DFT results

We ran r2SCAN+rVV10 on As1 Cd1 P1 Sn1 (space group Cc) and found that its V_zz at the Cd nucleus is 3.69 ×10²¹ V/m², its (V_xx − V_yy)/V_zz at the Cd site is 0.50, its V_zz at the Sn nucleus is 0.29 ×10²¹ V/m², its (V_xx − V_yy)/V_zz at the Sn site is 0.86, its V_zz at the As nucleus is -15.8 ×10²¹ V/m² and its (V_xx − V_yy)/V_zz at the As site is 0.66. We ran r²SCAN on B3 C2 La2 (space group Cmmm) and found that its V_zz at the La nucleus is 17.3 ×10²¹ V/m², its (V_xx − V_yy)/V_zz at the La site is 0.81, its unsigned quadrupole coupling constant (QCC) of La is 86.3 MHz, its maximum lanthanum nuclear quadrupole resonance (NQR) frequency is 17.2 MHz, its V_zz at the C nucleus is -1.22 ×10²¹ V/m² and its (V_xx − V_yy)/V_zz at the C site is 0.60. We ran r2SCAN+rVV10 on La4Bi2N2S (space group C2/m) and found that its V_zz at the Bi nucleus is 95.8 ×10²¹ V/m², its (V_xx − V_yy)/V_zz at the Bi site is 0.27, its unsigned quadrupole coupling constant (QCC) of Bi is 978 MHz, its maximum bismuth nuclear quadrupole resonance (NQR) frequency is 162 MHz, its V_zz at the N nucleus is -1.39 ×10²¹ V/m² and its (V_xx − V_yy)/V_zz at the N site is 0.44. We ran r²SCAN on N8 Sc3 Ti1 Zr3 (space group R3̄m) and found that its V_zz at the Sc nucleus is -0.87 ×10²¹ V/m², its (V_xx − V_yy)/V_zz at the Sc site is 0.47, its unsigned quadrupole coupling constant (QCC) of Sc is 4.62 MHz, its maximum scandium nuclear quadrupole resonance (NQR) frequency is 0.967 MHz, its V_zz at the Zr nucleus is -3.46 ×10²¹ V/m² and its (V_xx − V_yy)/V_zz at the Zr site is 0.16.